Computed values

BaScSe$_{2}$F [#123], absolute temperature 600 K | r²SCAN | wavenumber below which modes carry 50% of the heat in a polycrystal with 100 nm grains: 137 cm⁻¹ | wavenumber below which modes carry 90% of the heat in a polycrystal with 100 nm grains: 248 cm⁻¹
Zn2AlCr3S8 [R-3m], at 600 K | r²SCAN | wavenumber below which modes carry 50% of the heat in a polycrystal with 100 nm grains: 81 cm⁻¹ | wavenumber below which modes carry 90% of the heat in a polycrystal with 100 nm grains: 186 cm⁻¹
CdCl2-type NiCl$_{2}$, absolute temperature 300 K | r²SCAN+U+rVV10 | wavenumber below which modes carry 50% of the heat in a polycrystal with 100 nm grains: 102 cm⁻¹ | wavenumber below which modes carry 90% of the heat in a polycrystal with 100 nm grains: 186 cm⁻¹
Sr$_{2}$Hf$_{3}$S$_{8}$ [#12], absolute temperature 300 K | r²SCAN+rVV10 | wavenumber below which modes carry 50% of the heat in a polycrystal with 100 nm grains: 44 cm⁻¹ | wavenumber below which modes carry 90% of the heat in a polycrystal with 100 nm grains: 132 cm⁻¹
Ba$_{2}$PbB$_{6}$O$_{12}$ [#167], absolute temperature 300 K | r²SCAN | wavenumber below which modes carry 50% of the heat in a polycrystal with 100 nm grains: 42 cm⁻¹
GaSb$_{3}$(PO$_{4}$)$_{6}$ [#146], absolute temperature 300 K | r²SCAN | wavenumber below which modes carry 50% of the heat in a polycrystal with 100 nm grains: 62 cm⁻¹ | wavenumber below which modes carry 90% of the heat in a polycrystal with 100 nm grains: 210 cm⁻¹
MgScGaO$_{4}$ [#74], absolute temperature 600 K | r²SCAN | wavenumber below which modes carry 50% of the heat in a polycrystal with 100 nm grains: 115 cm⁻¹ | wavenumber below which modes carry 90% of the heat in a polycrystal with 100 nm grains: 295 cm⁻¹
Tl2Nb3Br9 [C2/m], at 600 K | r²SCAN+rVV10 | wavenumber below which modes carry 50% of the heat in a polycrystal with 100 nm grains: 16 cm⁻¹ | wavenumber below which modes carry 90% of the heat in a polycrystal with 100 nm grains: 44 cm⁻¹
ordered Bi$_{2}$Te$_{1.5}$Se$_{1.5}$ [#8], absolute temperature 300 K | r²SCAN+rVV10 | wavenumber below which modes carry 50% of the heat in a polycrystal with 100 nm grains: 29 cm⁻¹ | wavenumber below which modes carry 90% of the heat in a polycrystal with 100 nm grains: 93 cm⁻¹
Sr$_{2}$VN$_{3}$ [#15], absolute temperature 300 K | r²SCAN | wavenumber below which modes carry 50% of the heat in a polycrystal with 100 nm grains: 90 cm⁻¹ | wavenumber below which modes carry 90% of the heat in a polycrystal with 100 nm grains: 397 cm⁻¹
Ca$_{4}$LuO(BO$_{3}$)$_{3}$ [#8], absolute temperature 300 K | r²SCAN | wavenumber below which modes carry 50% of the heat in a polycrystal with 100 nm grains: 87 cm⁻¹ | wavenumber below which modes carry 90% of the heat in a polycrystal with 100 nm grains: 285 cm⁻¹
Li$_{2}$BeF$_{4}$ [#148], absolute temperature 600 K | r²SCAN | wavenumber below which modes carry 50% of the heat in a polycrystal with 100 nm grains: 57 cm⁻¹ | wavenumber below which modes carry 90% of the heat in a polycrystal with 100 nm grains: 215 cm⁻¹
wurtz-stannite AgCd$_{2}$GaSe$_{4}$, absolute temperature 300 K | r²SCAN+rVV10 | wavenumber below which modes carry 50% of the heat in a polycrystal with 100 nm grains: 30 cm⁻¹ | wavenumber below which modes carry 90% of the heat in a polycrystal with 100 nm grains: 87 cm⁻¹
Ag$_{4}$Bi$_{2}$O$_{5}$ [#52], absolute temperature 300 K | r²SCAN | wavenumber below which modes carry 50% of the heat in a polycrystal with 100 nm grains: 30 cm⁻¹ | wavenumber below which modes carry 90% of the heat in a polycrystal with 100 nm grains: 314 cm⁻¹
InGeTe$_{3}$ [#148], absolute temperature 600 K | r²SCAN+rVV10 | wavenumber below which modes carry 50% of the heat in a polycrystal with 100 nm grains: 33 cm⁻¹ | wavenumber below which modes carry 90% of the heat in a polycrystal with 100 nm grains: 61 cm⁻¹
tetrarooseveltite (BiAsO$_{4}$), absolute temperature 600 K | r²SCAN | wavenumber below which modes carry 50% of the heat in a polycrystal with 100 nm grains: 100 cm⁻¹ | wavenumber below which modes carry 90% of the heat in a polycrystal with 100 nm grains: 412 cm⁻¹
CaTaAsO$_{6}$ [#163], absolute temperature 300 K | r²SCAN | wavenumber below which modes carry 50% of the heat in a polycrystal with 100 nm grains: 79 cm⁻¹ | wavenumber below which modes carry 90% of the heat in a polycrystal with 100 nm grains: 203 cm⁻¹
ZnInGaTeSe$_{3}$ [#1], absolute temperature 300 K | r²SCAN+rVV10 | wavenumber below which modes carry 50% of the heat in a polycrystal with 100 nm grains: 42 cm⁻¹ | wavenumber below which modes carry 90% of the heat in a polycrystal with 100 nm grains: 75 cm⁻¹
MgCd2ZnSe4 [I-4], at 300 K | r²SCAN+rVV10 | wavenumber below which modes carry 50% of the heat in a polycrystal with 100 nm grains: 39 cm⁻¹ | wavenumber below which modes carry 90% of the heat in a polycrystal with 100 nm grains: 102 cm⁻¹
ordered Zr$_{0.75}$Ti$_{0.25}$S$_{2}$ [#166], absolute temperature 300 K | r²SCAN+rVV10 | wavenumber below which modes carry 50% of the heat in a polycrystal with 100 nm grains: 57 cm⁻¹ | wavenumber below which modes carry 90% of the heat in a polycrystal with 100 nm grains: 142 cm⁻¹
Cs$_{2}$ZrSe$_{3}$ [#63], absolute temperature 300 K | r²SCAN+rVV10 | wavenumber below which modes carry 50% of the heat in a polycrystal with 100 nm grains: 110 cm⁻¹ | wavenumber below which modes carry 90% of the heat in a polycrystal with 100 nm grains: 229 cm⁻¹
SnS [P212121], at 300 K | r²SCAN+rVV10 | wavenumber below which modes carry 50% of the heat in a polycrystal with 100 nm grains: 33 cm⁻¹ | wavenumber below which modes carry 90% of the heat in a polycrystal with 100 nm grains: 101 cm⁻¹
CaTi$_{2}$O$_{5}$ [#59], absolute temperature 600 K | r²SCAN | wavenumber below which modes carry 50% of the heat in a polycrystal with 100 nm grains: 123 cm⁻¹ | wavenumber below which modes carry 90% of the heat in a polycrystal with 100 nm grains: 675 cm⁻¹
BiB$_{2}$O$_{4}$F [#145], absolute temperature 600 K | r²SCAN | wavenumber below which modes carry 50% of the heat in a polycrystal with 100 nm grains: 55 cm⁻¹ | wavenumber below which modes carry 90% of the heat in a polycrystal with 100 nm grains: 636 cm⁻¹
danburite (CaSi$_{2}$B$_{2}$O$_{8}$), absolute temperature 600 K | r²SCAN | wavenumber below which modes carry 50% of the heat in a polycrystal with 100 nm grains: 93 cm⁻¹ | wavenumber below which modes carry 90% of the heat in a polycrystal with 100 nm grains: 452 cm⁻¹
BaYInO$_{4}$ [#14], absolute temperature 600 K | r²SCAN | wavenumber below which modes carry 50% of the heat in a polycrystal with 100 nm grains: 49 cm⁻¹ | wavenumber below which modes carry 90% of the heat in a polycrystal with 100 nm grains: 201 cm⁻¹
Cr$_{2}$(PO$_{4}$)I [#14], absolute temperature 300 K | r²SCAN+U | wavenumber below which modes carry 50% of the heat in a polycrystal with 100 nm grains: 116 cm⁻¹ | wavenumber below which modes carry 90% of the heat in a polycrystal with 100 nm grains: 291 cm⁻¹
ε-Fe$_{2}$O$_{3}$, absolute temperature 300 K | r²SCAN+U | wavenumber below which modes carry 50% of the heat in a polycrystal with 100 nm grains: 73 cm⁻¹ | wavenumber below which modes carry 90% of the heat in a polycrystal with 100 nm grains: 220 cm⁻¹
Sr$_{2}$Ca$_{3}$As$_{4}$ [#14], absolute temperature 300 K | r²SCAN+rVV10 | wavenumber below which modes carry 50% of the heat in a polycrystal with 100 nm grains: 51 cm⁻¹ | wavenumber below which modes carry 90% of the heat in a polycrystal with 100 nm grains: 133 cm⁻¹
La$_{2}$AlCrO$_{6}$ [#12], absolute temperature 600 K | r²SCAN+U | wavenumber below which modes carry 50% of the heat in a polycrystal with 100 nm grains: 111 cm⁻¹ | wavenumber below which modes carry 90% of the heat in a polycrystal with 100 nm grains: 427 cm⁻¹
Ba$_{2}$TaAs$_{3}$ [#63], absolute temperature 300 K | r²SCAN+rVV10 | wavenumber below which modes carry 50% of the heat in a polycrystal with 100 nm grains: 56 cm⁻¹ | wavenumber below which modes carry 90% of the heat in a polycrystal with 100 nm grains: 136 cm⁻¹
BaMn2V2O8 [I41/acd], at 600 K | r²SCAN+U | wavenumber below which modes carry 50% of the heat in a polycrystal with 100 nm grains: 54 cm⁻¹ | wavenumber below which modes carry 90% of the heat in a polycrystal with 100 nm grains: 268 cm⁻¹